Calculated properties

Y2N (P-3m1, No. 164)
functional: vdW-DF-cx
density: 5.15 g/cm^3
energy relative to competing phases: 95 meV/atom
N(EF): 1.16 per eV per atom

Zr3O (R-3c, No. 167)
functional: r2SCAN
(1/ρ)(dρ/dT) at 300 K: 0.37 % per K
volume resistivity at 77 K: 8.2 micro-ohm cm
electrical resistivity ρ at 300 K of a 8 nm wire oriented along the most favourable of the three axes: 55 micro-ohm cm
current-weighted electron mean free path at 300 K: 6.2 nm
Drude scattering time τ at 300 K: 19 fs
carrier thermal conductivity at 300 K according to the Wiedemann–Franz law: 13 W/(m K)

Zr3Ti3GeSi2 (P31m, No. 157)
functional: r2SCAN
unit cell dimension a: 7.070 angstrom
cell length c: 3.694 angstrom

BaCa2MgSi2O8 (P-3)
functional: r2SCAN
rms deviation of calcium atoms from their equilibrium positions along one axis at 0 K: 4.9 pm
rms deviation of calcium atoms from their equilibrium positions along one axis at 300 K: 8.5 pm
rms deviation of barium atoms from their equilibrium positions along one axis at 0 K: 3.7 pm
rms deviation of barium atoms from their equilibrium positions along one axis at 300 K: 8.7 pm